First-principles data

At the r2SCAN+rVV10 level, monoclinic ZrTe3(001) on a tetragonal Ta5Si3(110) substrate shows a work per unit area to separate the interface into two free surfaces of 1.99 J m-2, a shortest interfacial contact distance of 2.80 Å and a V_CPD of 0.837 eV. According to r2SCAN+rVV10, Pnma IrGe(011) on P21/c MoO2(100), fit 2 has a work per unit area to separate the interface into two free surfaces of 1.15 J m-2, a shortest interfacial contact distance of 1.85 Å and a V_CPD of 0.525 eV. At the r2SCAN+rVV10 level, R-3 CaPtF6(01-12) on I-42m Cu2CdSnTe4(101) shows a work per unit area to separate the interface into two free surfaces of 0.491 J m-2, a shortest interfacial contact distance of 2.00 Å and an interface dipole of 1.80 eV. At the r2SCAN+rVV10 level, chalcopyrite CuAlTe2(110) on a tetragonal CuInSe2(110) substrate shows a reversible work per unit area to separate the interface into two free surfaces of 1.09 J m-2, a shortest interfacial contact distance of 2.38 Å and an interface dipole of -0.05 eV. According to r2SCAN+rVV10, I4/mmm TiAl3(112) on P21/c TaON(100) (remark: this method failed a lab check: work of separation) has a work per unit area to separate the interface into two free surfaces of 2.08 J m-2. At the r2SCAN+rVV10 level, orthorhombic AuSn4(001) on a fcc Co(111) substrate shows a work per unit area to separate the interface into two free surfaces of 2.43 J m-2, a shortest interfacial contact distance of 2.51 Å and a V_CPD of -0.788 eV. At the r2SCAN+rVV10 level, orthorhombic NiGe(001) on a hexagonal SrCuAs(10-10) substrate (remark: this method failed a lab check: work of separation) shows a work per unit area to separate the interface into two free surfaces of 1.40 J m-2. At the r2SCAN+rVV10 level, orthorhombic YF3(010) on a β-Ba2TiO4(10-1) substrate shows a work per unit area to separate the interface into two free surfaces of 1.08 J m-2, a shortest interfacial contact distance of 2.14 Å and an interface dipole of 1.63 eV. At the r2SCAN+rVV10 level, cubic RbI(110) on a trigonal SnSe2(0001) substrate shows a work per unit area to separate the interface into two free surfaces of 0.214 J m-2, a shortest interfacial contact distance of 3.57 Å and an interface dipole of -0.405 eV. At the r2SCAN+rVV10 level, C2/m Nb6C5(11-1) on R-3m LiPb(10-11) shows a work per unit area to separate the interface into two free surfaces of 2.13 J m-2, a shortest interfacial contact distance of 2.61 Å and a V_CPD of -0.389 eV. At the r2SCAN+rVV10 level, orthorhombic Ag3Sn(100) on a cubic InP(110) substrate (remark: this method failed a lab check: work of separation) shows a work per unit area to separate the interface into two free surfaces of 1.00 J m-2. According to r2SCAN+rVV10, β-Mo2N(001) on a cubic NdB6(111) substrate has a work per unit area to separate the interface into two free surfaces of 2.24 J m-2, a shortest interfacial contact distance of 1.60 Å and a V_CPD of -0.414 eV. At the r2SCAN+rVV10 level, monoclinic As2Te3(001) on an orthorhombic YF3(111) substrate shows a work per unit area to separate the interface into two free surfaces of 0.366 J m-2, a shortest interfacial contact distance of 2.82 Å and an interface dipole of -0.424 eV. At the r2SCAN+rVV10 level, tetragonal LaOF(001) on a cubic SrTiO3(110) substrate, lattice match 4 shows a work per unit area to separate the interface into two free surfaces of 1.71 J m-2, a shortest interfacial contact distance of 2.07 Å and an interface dipole of 0.223 eV. At the r2SCAN+rVV10 level, orthorhombic AuSn4(001) on a tetragonal AlInAs2(100) [zincblende (110)] substrate (remark: this method failed a lab check: work of separation) shows a work per unit area to separate the interface into two free surfaces of 0.74 J m-2. At the r2SCAN+rVV10 level, P4/nmm BiOI(001) on I4/mmm Ca4As2O(001) shows a work per unit area to separate the interface into two free surfaces of 0.349 J m-2, a shortest interfacial contact distance of 3.39 Å and an interface dipole of 0.977 eV. According to r2SCAN+rVV10, cubic RbCl(110) on a trigonal ZrS2(0001) substrate, lattice match 2 has a work per unit area to separate the interface into two free surfaces of 0.217 J m-2, a shortest interfacial contact distance of 3.41 Å and an interface dipole of -0.220 eV. At the r2SCAN+rVV10 level, orthorhombic BaBr2(001) on a tetragonal SrHBr(001) substrate shows a work per unit area to separate the interface into two free surfaces of 0.28 J m-2, a shortest interfacial contact distance of 3.35 Å and an interface dipole of -0.21 eV. According to r2SCAN+rVV10, spinel ZnRh2O4(111) on a hexagonal MoSe2(0001) substrate has a work per unit area to separate the interface into two free surfaces of 1.13 J m-2, a shortest interfacial contact distance of 2.40 Å and an interface dipole of -0.723 eV. According to r2SCAN+rVV10, the Ir(111)–ZnTiO3(0001) interface (remark: this method failed a lab check: a work of adhesion's change between two substrates) has a reversible work per unit area to separate the interface into two free surfaces of 1.19 J m-2, a work of adhesion (capped at twice the metal surface energy) of 1.19 J m-2 and an equilibrium contact angle of 126 deg. According to r2SCAN+rVV10, Im-3m Na(110) on I41md NbAs(103), fit 2 has a work per unit area to separate the interface into two free surfaces of 1.17 J m-2, a shortest interfacial contact distance of 2.88 Å and a V_CPD of -2.00 eV. At the r2SCAN+rVV10 level, Pbcn Rh2S3(100) on F-43m ZnTe(100) shows a work per unit area to separate the interface into two free surfaces of 1.08 J m-2, a shortest interfacial contact distance of 2.44 Å and an interface dipole of 0.499 eV. According to r2SCAN+rVV10, P-3m1 TiTe2(0001) on I4/mmm Mn3Ga(001) has a work per unit area to separate the interface into two free surfaces of 1.41 J m-2, a shortest interfacial contact distance of 2.63 Å and a V_CPD of 0.652 eV. According to r2SCAN+rVV10, body-centered tetragonal In(101) on a hcp Tl(10-10) substrate has a work per unit area to separate the interface into two free surfaces of 0.878 J m-2, a shortest interfacial contact distance of 3.05 Å and a V_CPD of 0.375 eV. According to r2SCAN+rVV10, Pd(111) on VB(111) (CrB structure) has a reversible work per unit area to separate the interface into two free surfaces of 4.40 J m-2, a work of adhesion (capped at twice the metal surface energy) of 3.78 J m-2, an equilibrium contact angle of 0 deg and an interfacial distance of 1.73 Å. According to r2SCAN+rVV10, α-MoB(001) on an AlB2-type YSi2(10-10) substrate has a work per unit area to separate the interface into two free surfaces of 2.97 J m-2, a shortest interfacial contact distance of 1.99 Å and a V_CPD of 0.11 eV. At the r2SCAN+rVV10 level, Fm-3m NdS(100) on Pnma GeSe(001) (remark: this method failed a lab check: work of separation) shows a work per unit area to separate the interface into two free surfaces of 0.711 J m-2. At the r2SCAN+rVV10 level, Fm-3m CoSi2(110) on P63/mmc MoTe2(0001) (remark: this method failed a lab check: work of separation) shows a work per unit area to separate the interface into two free surfaces of 0.553 J m-2. At the r2SCAN+rVV10 level, cubic AlP(110) on a cubic GaAs(110) substrate shows a work per unit area to separate the interface into two free surfaces of 1.96 J m-2, a shortest interfacial contact distance of 2.38 Å and an interface dipole of 0.00437 eV. According to r2SCAN+rVV10, hexagonal TaS2(0001) on a hexagonal CdS(10-10) substrate (remark: this method failed a lab check: work of separation) has a work per unit area to separate the interface into two free surfaces of 0.303 J m-2. According to r2SCAN+rVV10, tetragonal HfO2(101) on an orthorhombic SrV2O6(100) substrate has a work per unit area to separate the interface into two free surfaces of 0.41 J m-2, a shortest interfacial contact distance of 2.22 Å and an interface dipole of 0.71 eV. According to r2SCAN+rVV10, I4/mcm Zr2Si(211) on R-3m KNdTe2(10-14) (remark: this method failed a lab check: work of separation) has a work per unit area to separate the interface into two free surfaces of 1.21 J m-2.